Calculated properties

Na4Ce3HoS8 in R-3m; DFT-r2SCAN; energy separation to the next valence band of the same spin 0.00 eV; absolute energy difference between the majority- and minority-spin VBMs 2.05 eV
SrSbTeO6 in P-31c; DFT-r2SCAN; energy separation to the next valence band of the same spin 0.00 eV
CmWN3 in Ama2, #40; DFT-r2SCAN; energy separation to the next valence band of the same spin 0.01 eV
RhPdTlF6 in P312, #149; DFT-r2SCAN; energy separation to the next valence band of the same spin 0.05 eV
Cr2(SO4)3 (chromium(III) sulphate) in R-3, #148; r2SCAN+U; energy separation to the next valence band of the same spin 0.04 eV
Li2YPuF8 in I-4; DFT-r2SCAN; energy separation to the next valence band of the same spin 0.33 eV
Mn2Sr2O5 in Pbam, #55; r2SCAN+U; energy separation to the next valence band of the same spin 0.03 eV
ScCe3Tl4S8 in R-3m, #166; r2SCAN+rVV10; energy separation to the next valence band of the same spin 0.00 eV; absolute energy difference between the majority- and minority-spin VBMs 1.01 eV
NiS2 (nickel disulfide) in Pnnm, #58; DFT-r2SCAN; energy separation to the next valence band of the same spin 0.17 eV
VCs2Cl4F2 in C2/m, #12; r2SCAN+U+rVV10; energy separation to the next valence band of the same spin 0.20 eV
MnNaAs2O7 in C2, #5; r2SCAN+U; energy separation to the next valence band of the same spin 1.02 eV
GdLiOS in P4/nmm, #129; DFT-r2SCAN; energy separation to the next valence band of the same spin 0.00 eV
WRb2Cl4F2 in C2/m, #12; r2SCAN+U+rVV10; energy separation to the next valence band of the same spin 0.50 eV
WCrYO6 in Pna21, #33; r2SCAN+U; energy separation to the next valence band of the same spin 0.00 eV
FeLuCsS3 in Cmcm, #63; r2SCAN+rVV10; energy separation to the next valence band of the same spin 0.52 eV
FeBrO2 in P2/c; r2SCAN+U; energy separation to the next valence band of the same spin 0.45 eV
BaAgSe2O6 in C2/c, #15; DFT-r2SCAN; energy separation to the next valence band of the same spin 0.00 eV
Rb2Fe2O9As2 in Pnma, #62; r2SCAN+U; energy separation to the next valence band of the same spin 0.38 eV
OsKTeO6 in P312, #149; DFT-r2SCAN; energy separation to the next valence band of the same spin 0.11 eV
Cr2CuAgO4 in P-6m2, #187; r2SCAN+U; energy separation to the next valence band of the same spin 0.00 eV
PdNiCaO4 in Imma, #74; r2SCAN+U; energy separation to the next valence band of the same spin 0.28 eV
CuBe2Cl6 in C2/c; r2SCAN+rVV10; energy separation to the next valence band of the same spin 0.00 eV
Ba2FeScO6 in Fm-3m; r2SCAN+U; energy separation to the next valence band of the same spin 0.00 eV
CuAgLiF6 in C2/c, #15; DFT-r2SCAN; energy separation to the next valence band of the same spin 0.00 eV